crystal; symmetry; case; functional; remark; result
ErBi2O4Br; P4/mmm; -; HSE06 hybrid DFT; 4f levels left out; computed energy band gap 2.4 eV
ferric orthophosphate (FePO4); Cmcm; (1 1 2)-oriented surface, outermost layer O, subsurface O, O and PO, from the bulk band edges; r²SCAN+U; -; E_vac − E_CBM 5.8 eV